Computed values

We ran r2SCAN with spin–orbit coupling on conduction electrons in BaCuScTe$_3$ (Cmcm, #63) (remark: The undoped crystal's own electrons and holes change the coefficient by 10 μV/K or more up to 10¹⁸ per cm³ at 300 K, up to 10¹⁹ at 600 K and up to 10²⁰ at 900 K, and the second set's often at heavier doping and lower temperature too. Those values, of which some even have their sign reversed, hang on the gap, and on giving electrons and holes the same relaxation time. r2SCAN usually makes a gap too narrow. HSE06 gives these bands a gap of 0.60 eV) and found that its Seebeck coefficient (1e+18 cm⁻³ doping, 600 K) is -11 uV/K, its Seebeck coefficient (1e+19 cm⁻³ doping, 600 K) is -275 uV/K, its Seebeck coefficient (1e+20 cm⁻³ doping, 600 K) is -162 uV/K and its Seebeck coefficient (1e+21 cm⁻³ doping, 600 K) is -56 uV/K.
We ran r2SCAN with spin–orbit coupling on holes in NaBa4B3N6 (Im-3m) and found that its Seebeck coefficient (1e+18 cm⁻³ doping, 600 K) is 725 uV/K, its Seebeck coefficient (1e+19 cm⁻³ doping, 600 K) is 528 uV/K, its Seebeck coefficient (1e+20 cm⁻³ doping, 600 K) is 336 uV/K and its Seebeck coefficient (1e+21 cm⁻³ doping, 600 K) is 178 uV/K.
When p-type carriers in Cs$_3$CdBr$_5$ (I4/mcm, #140) is calculated with r2SCAN with spin–orbit coupling (remark: The holes are so heavy that they may hop rather than move in bands, which the calculation assumes), the Seebeck coefficient (1e+18 cm⁻³ doping, 600 K) is 765 uV/K, the Seebeck coefficient (1e+19 cm⁻³ doping, 600 K) is 567 uV/K, the Seebeck coefficient (1e+20 cm⁻³ doping, 600 K) is 368 uV/K and the Seebeck coefficient (1e+21 cm⁻³ doping, 600 K) is 163 uV/K.
When p-type carriers in NaAlP$_2$S$_6$ (Fdd2, #43) is calculated with r2SCAN with spin–orbit coupling, the Seebeck coefficient (1e+18 cm⁻³ doping, 600 K) is 776 uV/K, the Seebeck coefficient (1e+19 cm⁻³ doping, 600 K) is 578 uV/K, the Seebeck coefficient (1e+20 cm⁻³ doping, 600 K) is 379 uV/K and the Seebeck coefficient (1e+21 cm⁻³ doping, 600 K) is 176 uV/K.